Crystal  Symmetry  Method  Result
K2Zn13Te14  P-4m2  DFT (r2SCAN)  conventional cell volume (Z = 1) 848.2 Å³
SnPb3S2Se2  Cm  DFT (PBEsol)  conventional cell volume (Z = 2) 424.0 Å³
GaB4As5  I-4  r²SCAN+rVV10  conventional cell volume (20 atoms) 302.4 Å³; volume per atom 15.12 Å³
LaCa4SbTe4  Cmmm  DFT (r2SCAN)  conventional cell volume (40 atoms) 1331 Å³
Ca4Al6WO16  I-43m  r²SCAN+rVV10  conventional cell volume 813.8 Å³; number of formula units Z 2; volume per atom 15.07 Å³
MgSrBaS2I2  I4mm  N12  conventional cell volume 419.3 Å³; number of atoms in the cell 14
Ti2MnNiN4  Pmm2  DFT (r2SCAN)  conventional cell volume (8 atoms) 85.92 Å³
InLiO2  R-3m  DFT (PBEsol)  conventional cell volume (hexagonal axes) 130.6 Å³; number of formula units Z 3
Sn4CdCu3La2  P-4m2  DFT (PBEsol)  conventional cell volume (Z = 1) 219.3 Å³
Sn2InAu4Sb  Pmm2  hybrid DFT (HSE06)  conventional cell volume 175.3 Å³; number of formula units Z 1; volume per atom 21.91 Å³
Zn2AlSrSi2  P-3m1  hybrid DFT (HSE06)  conventional cell volume (6 atoms) 116.8 Å³
SnCdAs2  R-3m  DFT-LDA  conventional cell volume (hexagonal axes) 261.7 Å³; number of formula units Z 3
PtCoFeMn  F-43m  DFT (r2SCAN)  conventional cell volume 214.7 Å³; number of formula units Z 4
MoWSi4C6  P3m1  DFT (r2SCAN)  conventional cell volume 134.2 Å³; number of formula units Z 1
CeTl3  Pm-3m  DFT (r2SCAN)  conventional cell volume 112.5 Å³; number of formula units Z 1; volume per atom 28.12 Å³
NaY4C2H  R-3m  r²SCAN+rVV10  conventional cell volume (hexagonal axes) 511.4 Å³; number of formula units Z 3; volume per atom 21.31 Å³